Simulation summary

GGA-PBEsol gives KHfTe2 (space group R3m) (remark: doubtful: it relaxed to a cell whose proportions differ from the given one's by over 8%) a calculated bandgap of 0.00 eV.
DFT-LDA gives Ba2MgAu (space group P3m1) a DOS within ~0.2 eV of E_F of 1.093 states/eV per atom.